Task: estimate the rev-vdW-DF2 result for cerium tritelluride in Cmcm (remark: doubtful; other calculations of this phase find no net moment).
Answer: total spin moment 0.75 μB per formula unit

Task: estimate the r2SCAN result for SrNi2As2O8 in R-3.
Answer: magnetic moment 0.00 μB per formula unit

Task: estimate the r2SCAN+U result for AgCuNiF6 in P-1.
Answer: net moment per formula unit 2.00 μB

Q: What does r2SCAN give for BaPaOF5 in C2?
A: The magnetic moment per formula unit is 0.00 μB.

Q: What does r2SCAN give for PtCu2Au2 in I4/mmm?
A: The magnetic moment is 0.00 μB/formula unit.

Task: estimate the r2SCAN result for Tl4Mo5O17 in P-1.
Answer: total spin moment per formula unit 0.00 μB

Q: What does PBE give for LiMg2MnO4 in C2/c?
A: The net magnetisation is 0.00 μB per formula unit.

Task: estimate the r2SCAN result for WOsB4 in Pmma.
Answer: magnetic moment 0.00 μB per formula unit

Q: What does r2SCAN give for MoCo3Ni4 in I4/mmm?
A: The total magnetic moment is 7.01 μB/formula unit.

Task: estimate the r2SCAN result for Ti4C3N in Pm-3m.
Answer: total magnetic moment per formula unit 0.00 μB

Q: What does LDA give for Co3IrC in Pm-3m (remark: another spin order may be lower)?
A: The total magnetic moment per formula unit is 1.82 μB.

Task: estimate the PBEsol result for La2Ni5H8 in P321.
Answer: magnetic moment 0.00 μB per formula unit